Simulation summary

Compound & Symmetry & System & Functional & Remark & Result & expt. \\
\hline
UHSe2 & R3m & - & r2SCAN+rVV10 & - & distance to the next valence band of its spin 0.65 eV & - \\
orthorhombic BaY2S4 & Pnma & - & r2SCAN+rVV10 & - & vibrational free energy (50 K) 34 meV/atom; vibrational free energy (100 K) 30 meV/atom; vibrational free energy (200 K) 13 meV/atom; vibrational free energy (298 K) -15 meV/atom; vibrational free energy (600 K) -144 meV/atom; vibrational free energy (1000 K) -373 meV/atom & - \\
orthorhombic Ca2CuZn & Amm2 & - & r2SCAN & - & interband ε2 (3 eV) 3.5; interband ε2 (5 eV) 2.9 & - \\
cubic Tl3CrSe4 & I-43m & - & r2SCAN+rVV10 & - & net magnetic moment 0.12 μB per atom & - \\
trigonal FePt2Cr2Te4 & P3m1 & - & r2SCAN & - & bulk modulus 32 GPa & - \\
ZnCl2 & Pna21 & - & r2SCAN+rVV10 & - & bulk modulus 16 GPa & ZnCl2 (distorted CdI2 type): bulk modulus = 45 GPa (high-pressure phase) \\
tetragonal SrCa2AuN & P4/mmm & - & r2SCAN & - & resistivity times mean free path along worst axis 23.1 ×10⁻¹⁶ Ω m² & - \\
trigonal Sn2GeTe3 & P-3m1 & - & r2SCAN+rVV10 & - & bulk modulus 50 GPa & - \\
cubic YSc3O6 & Ia-3 & - & r2SCAN & - & bulk modulus 175 GPa & - \\
a-Sn0.62In0.26Zn0.12O1.75 & - & - & r2SCAN+rVV10 & a learned potential made the glass & mean Born charge (In) 3.38 e; mean Born charge (O) -2.09 e; mean Born charge (Sn) 4.04 e; mean Born charge (Zn) 2.22 e & - \\
orthorhombic Sr4Al5Si6 & Cmc21 & - & r2SCAN & - & plasma frequency 2.39 eV; rms Fermi velocity 4.34 ×10⁵ m/s; resistivity times mean free path 42.4 ×10⁻¹⁶ Ω m²; lowest plasma frequency 1.49 eV; highest plasma frequency 3.52 eV; resistivity times mean free path along best axis 22.9 ×10⁻¹⁶ Ω m² & - \\
a-C0.55B0.35Si0.1 (2.907 g/cm3) & - & - & r2SCAN+rVV10 & a learned potential made the glass & harmonic heat capacity (500 K) 1.31 J/(g K); harmonic heat capacity (600 K) 1.44 J/(g K) & - \\
trigonal PoSe2 & P-3m1 & temperature: 300 & Boltzmann equation in r2SCAN+rVV10 & - & mean lattice thermal conductivity in r2SCAN with dispersion forces at 300 K 4.68 W/(m K); lattice thermal conductivity in its worst direction at 300 K by the Boltzmann equation in r2SCAN 1.47 W/(m K); ratio of the best direction's lattice thermal conductivity to the worst's at 300 K by the Boltzmann equation in r2SCAN 4.28; mean width of the phonons, as a share of their frequency, at 300 K by the Boltzmann equation in r2SCAN 2.34 %; share of the lattice thermal conductivity that is tunnelling between modes at 300 K by the Boltzmann equation in r2SCAN 1.61 % & - \\
tetragonal WPd6Zn & P4/mmm & - & r2SCAN & - & states at the Fermi level 0.34 per eV per atom & - \\
YbPd2Si2 & I4/mmm & - & r2SCAN & - & magnetisation 0.039 T; spin polarisation at Fermi level -50 % & - \\
orthorhombic Fe4Ni & Fmmm & - & r2SCAN & - & plasma frequency 6.55 eV; rms Fermi velocity 4.98 ×10⁵ m/s; resistivity times mean free path 7.42 ×10⁻¹⁶ Ω m²; lowest plasma frequency 6.11 eV; highest plasma frequency 6.82 eV; resistivity times mean free path along best axis 6.05 ×10⁻¹⁶ Ω m² & - \\
orthorhombic Ba3As2O & Pbam & - & r2SCAN+rVV10 & - & energy above hull 0.0 meV/atom; cohesive energy 4.45 eV/atom; density 5.59 g/cm³ & - \\
InSb0.0625As0.9375/Ga0.5625In0.4375Sb heterostructure, coherently strained to (110)-oriented InAs & - & - & HSE06 + SOC & - & electron barrier from the first layer into the second 0.848 eV; calculated first layer's gap 0.221 eV & - \\
orthorhombic Sr2Ir2ZnGa & Ibam & - & r2SCAN & - & reflectance (450 nm) 59 %; reflectance (550 nm) 57 %; reflectance (633 nm) 56 %; reflectance (650 nm) 57 % & - \\
monoclinic Tl3Er2YS6 & C2/m & - & r2SCAN+rVV10 & 4f levels left out & energy above hull 0.0 meV/atom; density 6.71 g/cm³; formation energy with spin-orbit coupling -1.704 eV/atom & - \\
orthorhombic Ca3InP3 & Pnma & C substituting for P, Wyckoff site 4c, atomic coordinates 0.05, 0.25, 0.37 & HSE06 & further charges may be stable & transition level above valence band (0/-1) 0.11 eV; transition level below conduction band (0/-1) 1.56 eV & - \\
Sr2Rh3Ir2B4 & F222 & - & r2SCAN & - & formation energy -0.67 eV per atom & - \\
rhombohedral Pt2NiCuAl2 & R3m & [1-100], [11-20] shear strain component = +2.25% & AM05 & - & density of states within about 0.2 eV of the Fermi level 0.538 states/eV per atom; energy relative to the unstrained cell 0.284 meV/atom; shear stress 0.206 GPa & - \\
trigonal MgZn2Se3 & P31m & keeping the MgZn2S3 lattice & r2SCAN & - & mean distance to the nearest neighbour 2.355 Å; mean distance from the Se site to its 4 nearest neighbours 2.375 Å & - \\
Mn2PS6 & P-31m & - & r2SCAN+rVV10 & - & bulk modulus 44 GPa & - \\
SnAu & Pm-3m & (110) surface, 12.3 Å film & LDA & doubtful: it includes the strain energy of another functional's geometry & surface energy 0.58 J/m² & - \\
brownmillerite-type Ca2FeGaO5 & - & - & r2SCAN & - & Neel temperature 460 K; mean field temperature 776 K; Curie Weiss temperature -719 K; magnon bandwidth 88 meV; fastest magnon speed 37 km/s; slowest magnon speed 15 km/s & Ca2FeGaO5 (phase not stated): Néel temperature = 315 K \\
orthorhombic ScAsS3 & Pnma & Ge substituting for As, in the growth limit that most favours this defect & r2SCAN+rVV10 with HSE06 band edges & further charges may be stable & formation energy with Fermi level at valence band top (charge +1) 0.81 eV; formation energy with Fermi level at valence band top (charge 0) 1.23 eV; formation energy with Fermi level at valence band top (charge -1) 1.50 eV & - \\
CrNi2Cu & P4/mmm & - & r2SCAN & - & interband ε2 (3 eV) 17; interband ε2 (5 eV) 6.8 & - \\
P63/mmc PtSn(10-10) on a Pm-3m LaZn(100) substrate & - & - & r2SCAN+rVV10 & - & work of separation 2.44 J/m²; shortest distance across 2.98 Å; contact potential 1.66 eV & - \\
monoclinic Pb7SnS6Se2 & P2/m & (100)-plane biaxial strain: +3% & HSE06 & - & volume 28.1 Å³ per atom & - \\
orthorhombic Mg2CuZn2 & Cmc21 & - & r2SCAN & - & field gradient Vzz (Cu) 3.35 ×10²¹ V/m²; field gradient's asymmetry (Cu) 0.45; quadrupole coupling size (Cu) 17.8 MHz; highest NQR line (Cu) 9.20 MHz & - \\